| formula | space group | functional | remark | result |
|---|---|---|---|---|
| Pb$_{2}$FeNbO$_{6}$ | P4/mmm, no. 123 | LAK | another spin order may be lower | total magnetic moment per formula unit 4.93 μ_B |
| Mg$_{4}$FeAlO$_{7}$ | P6$_{3}$/mmc, no. 194 | r²SCAN | another spin order may be lower | total spin moment per formula unit 5.00 μB |
| Sr$_{2}$Pt$_{3}$O$_{8}$ | C2/m, no. 12 | r²SCAN | - | total magnetic moment per formula unit 0.00 μB |
| Y$_{2}$Cu$_{2}$MgS$_{5}$ | P2$_{1}$/c, no. 14 | r2SCAN+rVV10 | - | total magnetic moment per formula unit 0.00 μB |
| Mg2IrGe | P63/mmc | r²SCAN | - | magnetic moment per formula unit 0.00 μB |
| MnNi$_{7}$ | Fm$\bar{3}$m, no. 225 | GGA-PBEsol | - | net moment 7.53 μB/formula unit |
| Pd4BiAs3 | Imm2 | r²SCAN | - | magnetic moment per formula unit 0.00 μB |
| strontium hexafluorozirconate | P2$_{1}$/m, no. 11 | r²SCAN | - | total spin moment 0.00 μB/formula unit |
| MnAl$_{2}$O$_{5}$ | C2/c, no. 15 | r2SCAN+U | the magnetic order is undecided | net magnetic moment 3.00 μB per formula unit |
| BeAlGeN$_{3}$ | P$\bar{4}$2$_{1}$m, no. 113 | HSEsol | - | total spin moment 0.00 μB/formula unit |
| ScFeCr2O6 | R3 | MS-PBEl | not the ground state | total magnetic moment 11.00 μB/formula unit |
| BaSrCo$_{4}$O$_{8}$ | P$\bar{3}$1m, no. 162 | GGA-PBEsol | not the ground state | total spin moment 6.18 μB per formula unit |
| Na$_{3}$MgNi$_{4}$O$_{8}$ | P2/m, no. 10 | r²SCAN | the magnetic order is undecided | net magnetic moment 3.00 μB/formula unit |
| VSn$_{2}$S$_{2}$Se$_{4}$ | C2/m, no. 12 | GGA-PBE | another spin order may be lower | M$_{tot}$ 1.09 μB per formula unit |
| CaSn$_{2}$O$_{5}$ | Cmcm, no. 63 | HSE | - | total spin moment 0.00 μB/formula unit |
| HfZr$_{4}$N$_{5}$ | R$\bar{3}$m, no. 166 | r²SCAN | - | net moment per formula unit 0.00 μB |
| AlSiP | R3m, no. 160 | r²SCAN | - | total magnetic moment 0.00 μB/formula unit |
| Co$_{2}$FeGe | Pm$\bar{3}$m, no. 221 | r²SCAN | another spin order may be lower | total spin moment 6.00 μB/formula unit |
| LiP$_{2}$ | C2/m, no. 12 | r²SCAN | - | net moment 0.00 μB/formula unit |
| CrOF | Pmn2$_{1}$, no. 31 | r2SCAN+U | - | magnetic moment 0.00 μB per formula unit |
| TiCu3O4 | P2/m | LDA+U | other calculations of this phase find no net moment | total magnetic moment per formula unit 1.00 μ_B |
| Mn$_{8}$FeCoGa$_{2}$ | P$\bar{1}$, no. 2 | r²SCAN | another spin order may be lower | magnetic moment 25.29 μB per formula unit |
| Ni$_{4}$SnSiO$_{8}$ | F$\bar{4}$3m, no. 216 | r²SCAN | another spin order may be lower | magnetic moment per formula unit 8.00 μB |
| LiPdAlF$_{6}$ | P$\bar{3}$1c, no. 163 | r²SCAN | - | M$_{tot}$ 0.00 μB per formula unit |
| RbNaSiF6 | P42/mmc | r²SCAN | - | magnetic moment 0.00 μB per formula unit |
| Ni$_{5}$O$_{8}$ | R$\bar{3}$m, no. 166 | r2SCAN+U | - | magnetic moment per formula unit 0.00 μB |
| zinc phosphorus trisulfide | C2/m, no. 12 | HSE | - | total magnetic moment per formula unit 0.00 μ_B |
| U$_{3}$WO$_{9}$(OH)$_{3}$ | R3, no. 146 | r2SCAN+U | - | net moment per formula unit 0.00 μB |
| Gd$_{2}$HfOs$_{6}$ | R$\bar{3}$m, no. 166 | r²SCAN | - | M$_{tot}$ 13.63 μB per formula unit |
| PdIn | P63/mmc | r2SCAN+rVV10 | - | magnetic moment per formula unit 0.00 μB |
| MgCrZn$_{4}$ | P6$_{3}$mc, no. 186 | GGA-PBE | another spin order may be lower | net magnetic moment 3.83 μB/formula unit |
| InGa$_{4}$Sb$_{5}$ | Cmc2$_{1}$, no. 36 | HSE | - | magnetic moment 0.00 μB/formula unit |